(111) cubic GaAl3 surface (space group Pm-3m) / r²SCAN / specific surface energy 0.75 J/m2
(11-20) hexagonal Mg4Rh2SnGe surface (space group P-6m2), 6.6 Å thick / HSE (remark: doubtful: it includes the strain energy of another functional's geometry) / specific surface energy 1.14 J/m2
(213) tetragonal Ni2CuSi surface (space group I4/mmm), without spin polarization / r²SCAN / specific surface energy 1.89 J/m2
Cd7Cr22S40 (space group C2), (20-1) surface / r²SCAN / specific surface energy 0.85 J/m2
(011) orthorhombic Cu6PtO8 surface (space group Immm) / r²SCAN / specific surface energy 0.90 J/m2
(010) orthorhombic TiReN3 surface (space group Cmcm) / r²SCAN / specific surface energy 1.20 J/m2
(100) cubic Laves phase CaNi2 surface, top layer a half layer of Ni, then Ca / r²SCAN / specific surface energy 1.26 J/m2